First-principles data

Within DFT-r2SCAN, Y2PdPt5 [Pbam] is found to have an E_hull of 1 meV atom⁻¹, an energy of cohesion of 6.13 eV/atom, a density of states at the Fermi level of 0.61 per eV per atom, a bare Sommerfeld coefficient of 11.44 mJ/(mol K²), a mass per unit volume of 15.21 g/cm3 and a SOC-corrected formation energy of -0.992 eV/atom. Within PBEsol+DMFT, MoRuCoAl [#47] (fixed TaRuCoAl cell) is found to have a Sommerfeld coefficient γ of 37.212 mJ/(mol K²).